DFT results

Crystal	Symmetry	Functional	Unit cell volume [Å³]	Number of formula units Z
beryllia (BeO)	Fm-3m, No. 225	PBEsol	47.55	4